Al3P2As (C2/c)
functional: PET-MAD-S 1.6 (machine-learned potential)
cell volume (Z = 4): 404.9 Å³

Nb3CN2 (No. 71)
functional: DFT (PBEsol)
unit-cell volume: 128.3 Å³
number of atoms in the cell: 12